Computed values

AlH3 (Pnnm) (at 300 K) was studied in r2SCAN, where its phonon thermal conductivity equals 15 W m-1 K-1, its phonon thermal conductivity of the isotopically pure crystal equals 15 W m-1 K-1, its lattice thermal conductivity at a grain size of 100 nm equals 8.6 W m-1 K-1, its thermal diffusivity due to phonons equals 8.5 mm²/s, its heat capacity at constant volume (Cv) equals 1.74 MJ/(m³ K) and its heat-capacity-weighted anharmonic linewidth-to-frequency ratio in percent equals 2.8.
Within r²SCAN+U, Tutton salt Tl2Mn(SeO4)2·6H2O is found to have a CBM effective mass of 1.20 m0.
The (0001) surface of Sr2Pd3Ge (R-3m) (ending in Sr over 3 Pd) was studied in r2SCAN, where its work function Φ equals 2.03 eV.
A neutral Vac_{Mg} center in MgCo6P4 (P-6m2) (Mg-rich) was studied in r2SCAN, where its ΔEf equals 1.22 eV.
Within HSE06, ordered Mg1.5Hg0.5SBr2 (C2/m) is found to have a mean atomic volume of 27.8 Å3/atom.
Ag4Au3In (Immm) was studied in r2SCAN, where its free-carrier plasma energy without interband screening equals 7.15 eV, its smallest principal value of unscreened ħω_p equals 6.26 eV, its −ε1/ε2 at 633 nm equals 3.3, its solar absorptance at zero transmittance equals 17 %, its T_vis of a 10 nm film equals 44 % and its width of the hyperbolic frequency range equals 0.00 eV.
Within r2SCAN, Na2Li2TcO4 (C2/m) is found to have a CBM effective mass of 33.00 m0.
Within r²SCAN+SOC, Na3Cd2PaS6 (C2/m) is found to have a magnitude of the valence-band spin splitting of 0.00 meV, a valence-band spin-splitting strength αv of 0.00 eV Å, a spin splitting ΔCB of 0.00 meV and a coefficient α of the linear-in-k spin splitting in the conduction band of 0.00 eV Å.
Sc3RhIn2AlGe2 (Amm2) was studied in r2SCAN, where its elastic tensor component C11 equals 171 GPa, its elastic tensor component C12 equals 70.0 GPa, its elastic tensor component C13 equals 68.4 GPa, its elastic tensor component C22 equals 182 GPa, its elastic tensor component C23 equals 60.0 GPa and its elastic tensor component C33 equals 171 GPa.
GdInTe2 (R-3m) was studied in r²SCAN+rVV10, where its magnetization M equals 0.00 μ_B/atom.
Within N12, In7As2Bi5 (R3m) is found to have a DOS near EF (about ±0.4 eV) of 0.148 states/eV per atom.
TeSe2 (P21) was studied in HSE06+SOC, where its σ/τ at zero doping and T = 600 K equals 3.7e-05 ×10¹⁸ per Ω m s and its σ/τ at zero doping and T = 900 K equals 0.0044 ×10¹⁸ per Ω m s.
La2Pd9Ga (Cmmm) was studied in r2SCAN, where its number of 4s electrons per gallium atom in filled states equals 1.2, its barycentre of the filled part of the Ga 4s band referenced to the Fermi energy equals -6.95 eV, its number of 4p electrons per gallium atom in filled states equals 2.1 and its barycentre of the filled part of the Ga 4p band referenced to the Fermi energy equals -3.28 eV.
Within r2SCAN, ScNbSi2O8 (I-4m2) is found to have a frequency of the most intense IR-active phonon of 859 cm⁻¹, a band strength A of the most intense IR absorption of 5642 km/mol, an IR intensity summed over all modes of 14156 km/mol and a frequency of the highest polar LO mode of 1115 cm⁻¹.
Within r²SCAN+U, MgFeV(P2O7)2 (P1) is found to have a principal EFG component Vzz at the Mg site of -1.34 ×10²¹ V/m², a Mg quadrupolar asymmetry parameter ηQ of 0.93, an abs(CQ) for Mg of 6.44 MHz, a highest Mg NQR frequency of 1.72 MHz, a principal EFG component Vzz at the Fe site of -6.45 ×10²¹ V/m² and a Fe quadrupolar asymmetry parameter ηQ of 0.12.
Within r²SCAN+rVV10, C3H7NO4 (Pna21) is found to have a calculated Eg of 3.48 eV.